DFT results

hexagonal lanthanum oxide (P-3m1, trigonal), P interstitial by r2SCAN with HSE06 band edges -> (5+/3+) thermodynamic transition level above the valence band edge 2.10 eV, (5+/3+) thermodynamic transition level below the conduction band edge 3.19 eV, (3+/-) thermodynamic transition level above the valence band edge 3.17 eV, (3+/-) thermodynamic transition level below the conduction band edge 2.12 eV, (-/3-) thermodynamic transition level above the valence band edge 3.62 eV, (-/3-) thermodynamic transition level below the conduction band edge 1.67 eV
smithsonite (ZnCO3) (R-3c), Cu on Zn's site by DFT-HSE06 -> (+/0) thermodynamic transition level above the valence band edge 0.45 eV, donor ionization energy (+/0) 5.38 eV, acceptor ionization energy (0/-) 3.55 eV, (0/-) thermodynamic transition level below the conduction band edge 2.27 eV
BiSc(BO<sub>3</sub>)<sub>2</sub> (R-3, rhombohedral), O vacancy by r2SCAN with HSE06 band edges (remark: further charges may be stable) -> (2+/0) thermodynamic transition level above the valence band edge 3.23 eV, (2+/0) thermodynamic transition level below the conduction band edge 1.90 eV
Sr<sub>5</sub>CaAl<sub>2</sub>O<sub>8</sub>F<sub>2</sub> (Fmm2, orthorhombic), Si-on-Al substitution by DD-RSH-CAM -> (+/-) thermodynamic transition level above the valence band edge 6.82 eV, (+/-) thermodynamic transition level below the conduction band edge 0.98 eV, (-/3-) thermodynamic transition level above the valence band edge 7.38 eV, (-/3-) thermodynamic transition level below the conduction band edge 0.43 eV
SrGeTeO<sub>6</sub> (P312, trigonal), native Te interstitial by r2SCAN with HSE06 band edges (remark: further charges may be stable) -> (4+/3+) thermodynamic transition level above the valence band edge 2.02 eV, (4+/3+) thermodynamic transition level below the conduction band edge 3.11 eV, (3+/2+) thermodynamic transition level above the valence band edge 2.24 eV, (3+/2+) thermodynamic transition level below the conduction band edge 2.89 eV, (2+/+) thermodynamic transition level above the valence band edge 3.08 eV, (2+/+) thermodynamic transition level below the conduction band edge 2.05 eV
BaAs2O6 (C2/c), K on Ba's site by DD-RSH-CAM (remark: further charges may be stable) -> acceptor ionization energy (0/-) 2.20 eV, (0/-) thermodynamic transition level below the conduction band edge 4.95 eV
ScGa<sub>3</sub>N<sub>4</sub> (Cm, monoclinic), N vacancy, Wyckoff site 2a, x = 0.06, y = 0, z = 0.71 by r2SCAN with HSE06 band edges (remark: further charges may be stable) -> (3+/2+) thermodynamic transition level above the valence band edge 0.64 eV, (3+/2+) thermodynamic transition level below the conduction band edge 2.75 eV, (2+/+) thermodynamic transition level above the valence band edge 0.91 eV, (2+/+) thermodynamic transition level below the conduction band edge 2.48 eV, (+/0) thermodynamic transition level above the valence band edge 2.71 eV, donor ionization energy (+/0) 0.68 eV
Cu2MgSiSe2S2 (Fmm2), N on Se's site by DFT-HSE06 (remark: further charges may be stable) -> acceptor ionization energy (0/-) 0.54 eV, (0/-) thermodynamic transition level below the conduction band edge 1.87 eV
orthorhombic barium orthosilicate (Pnma, orthorhombic), Al-on-Si substitution by DFT-HSE06 -> acceptor ionization energy (0/-) 1.00 eV, (0/-) thermodynamic transition level below the conduction band edge 5.42 eV
Zr2Pt2GaSb (I-42d), N on Sb's site by DFT-HSE06 -> acceptor ionization energy (0/-) 0.79 eV, (0/-) thermodynamic transition level below the conduction band edge 0.61 eV, (-/2-) thermodynamic transition level above the valence band edge 1.10 eV, (-/2-) thermodynamic transition level below the conduction band edge 0.30 eV, (2-/3-) thermodynamic transition level above the valence band edge 1.21 eV, (2-/3-) thermodynamic transition level below the conduction band edge 0.19 eV
luzonite Ga3AlAs4 (P-43m), Mg on Al's site by r2SCAN with HSE06 band edges -> acceptor ionization energy (0/-) 0.04 eV, (0/-) thermodynamic transition level below the conduction band edge 1.62 eV
4H-SiC (P63mc), N on C's site next to interstitial F by DFT-HSE06 -> (2+/0) thermodynamic transition level above the valence band edge 0.41 eV, (2+/0) thermodynamic transition level below the conduction band edge 2.73 eV
GeAt<sub>4</sub>O<sub>12</sub> (P-1, triclinic), H interstitial by DD-RSH-CAM -> (+/-) thermodynamic transition level above the valence band edge 2.85 eV, (+/-) thermodynamic transition level below the conduction band edge 1.25 eV
dolomite (calcium magnesium carbonate), La-on-Ca substitution by r2SCAN with HSE06 band edges -> (+/0) thermodynamic transition level above the valence band edge 5.57 eV, donor ionization energy (+/0) 1.64 eV, acceptor ionization energy (0/-) 5.61 eV, (0/-) thermodynamic transition level below the conduction band edge 1.60 eV
sapphire (alumina), Ti–Zn complex (Ti<sub>Al</sub>–Zn<sub>Al</sub>) by DFT-HSE06 -> (-/2-) thermodynamic transition level above the valence band edge 6.83 eV, (-/2-) thermodynamic transition level below the conduction band edge 1.27 eV
zinc-blende indium phosphide (F-43m, cubic), Zn-on-In substitution by DFT-HSE06 -> acceptor ionization energy (0/-) 0.04 eV, (0/-) thermodynamic transition level below the conduction band edge 1.37 eV; vs experiment: InP (F-43m): defect level above the valence band 0.046 eV (for Zn, acceptor), defect level above the valence band 0.0473 eV (for Zn, acceptor ionization energy, luminescence)
RbAgSe<sub>4</sub> (P2<sub>1</sub>2<sub>1</sub>2<sub>1</sub>, orthorhombic), Sb-on-Se substitution, Wyckoff site 4a, x = 0.14, y = 0.36, z = 0.82 by r2SCAN+rVV10 with HSE06 band edges -> (+/0) thermodynamic transition level above the valence band edge 0.55 eV, donor ionization energy (+/0) 1.40 eV, acceptor ionization energy (0/-) 1.12 eV, (0/-) thermodynamic transition level below the conduction band edge 0.82 eV
tetragonal strontium titanate (I4/mcm, tetragonal), native O interstitial by DFT-HSE06 (remark: further charges may be stable; By its imaginary polar vibration the perfect crystal would distort at 0 K, and these numbers are for the undistorted form) -> (0/2-) thermodynamic transition level above the valence band edge 2.25 eV, (0/2-) thermodynamic transition level below the conduction band edge 1.14 eV
Hf<sub>2</sub>ON<sub>2</sub> (P1, triclinic), native Hf interstitial by r2SCAN with HSE06 band edges (remark: further charges may be stable) -> (3-/4-) thermodynamic transition level above the valence band edge 3.12 eV, (3-/4-) thermodynamic transition level below the conduction band edge 0.04 eV
monoclinic HfO2 (P21/c), Mg on Hf's site next to Sc on Hf's site by DFT-HSE06 (remark: the host may rearrange around Mg_Hf–Sc_Hf(+2); the host may rearrange around Mg_Hf–Sc_Hf(+1)) -> (2+/+) thermodynamic transition level above the valence band edge 0.37 eV, (2+/+) thermodynamic transition level below the conduction band edge 5.32 eV
α-PbO (P4/nmm), C on O's site by r2SCAN+rVV10 with HSE06 band edges (remark: further charges may be stable) -> (-/2-) thermodynamic transition level above the valence band edge 1.45 eV, (-/2-) thermodynamic transition level below the conduction band edge 0.44 eV
Mg<sub>4</sub>CdS<sub>5</sub> (I-4m2, tetragonal), native S interstitial by DFT-HSE06 -> (2+/+) thermodynamic transition level above the valence band edge 0.40 eV, (2+/+) thermodynamic transition level below the conduction band edge 3.34 eV, (+/0) thermodynamic transition level above the valence band edge 0.61 eV, donor ionization energy (+/0) 3.13 eV, (0/2-) thermodynamic transition level above the valence band edge 3.46 eV, (0/2-) thermodynamic transition level below the conduction band edge 0.28 eV
K<sub>4</sub>Na<sub>2</sub>Si<sub>6</sub>O<sub>15</sub> (C2/c, monoclinic), Ba-on-K substitution, 8f lattice site located at 0.06, 0.13, 0.17 by DFT-HSE06 (remark: further charges may be stable) -> (+/0) thermodynamic transition level above the valence band edge 5.78 eV, donor ionization energy (+/0) 0.21 eV
Mg<sub>2</sub>ZnSeS<sub>2</sub> (Cmc2<sub>1</sub>, orthorhombic), Zn vacancy by r2SCAN with HSE06 band edges -> (2+/0) thermodynamic transition level above the valence band edge 0.91 eV, (2+/0) thermodynamic transition level below the conduction band edge 2.90 eV, acceptor ionization energy (0/-) 1.34 eV, (0/-) thermodynamic transition level below the conduction band edge 2.47 eV, (-/2-) thermodynamic transition level above the valence band edge 1.72 eV, (-/2-) thermodynamic transition level below the conduction band edge 2.09 eV
Cu<sub>2</sub>Al<sub>2</sub>TeS<sub>3</sub> (C2, monoclinic), Cu-on-Al antisite defect by DFT-HSE06 -> (-/2-) thermodynamic transition level above the valence band edge 1.25 eV, (-/2-) thermodynamic transition level below the conduction band edge 1.13 eV
Na2HfSi2O7 (P-1), N on O's site, site 2i at 0.22 0.61 0.83 by DD-RSH-CAM -> acceptor ionization energy (0/-) 4.10 eV, (0/-) thermodynamic transition level below the conduction band edge 4.69 eV
Ca<sub>4</sub>MgSi<sub>2</sub>N<sub>6</sub> (Fddd, orthorhombic), C-on-N substitution, 16f lattice site located at 0.12, 0.49, 0.12 by DD-RSH-CAM -> (+/0) thermodynamic transition level above the valence band edge 0.29 eV, donor ionization energy (+/0) 3.95 eV, acceptor ionization energy (0/-) 1.73 eV, (0/-) thermodynamic transition level below the conduction band edge 2.51 eV
ZrS3 (P21/m), N on S's site, site 2e at 0.63 0.25 0.83 by DFT-HSE06 -> (2+/+) thermodynamic transition level above the valence band edge 0.17 eV, (2+/+) thermodynamic transition level below the conduction band edge 1.81 eV, (+/0) thermodynamic transition level above the valence band edge 0.67 eV, donor ionization energy (+/0) 1.31 eV, acceptor ionization energy (0/-) 1.31 eV, (0/-) thermodynamic transition level below the conduction band edge 0.67 eV
MgZnS<sub>2</sub> (Pmc2<sub>1</sub>, orthorhombic), Al-on-Zn substitution by DFT-HSE06 -> (+/0) thermodynamic transition level above the valence band edge 3.82 eV, donor ionization energy (+/0) 0.06 eV
cubic hafnium(IV) nitride (I-43d, cubic), Ta-on-Hf substitution by DFT-HSE06 -> (+/0) thermodynamic transition level above the valence band edge 1.95 eV, donor ionization energy (+/0) 0.00 eV
skutterudite cobalt triarsenide, C-on-As substitution by r2SCAN with HSE06 band edges -> acceptor ionization energy (0/-) 0.00 eV, (0/-) thermodynamic transition level below the conduction band edge 0.61 eV
delafossite copper scandium oxide (R-3m, rhombohedral), F-on-O substitution by DFT-HSE06 (remark: further charges may be stable) -> (+/-) thermodynamic transition level above the valence band edge 2.84 eV, (+/-) thermodynamic transition level below the conduction band edge 0.76 eV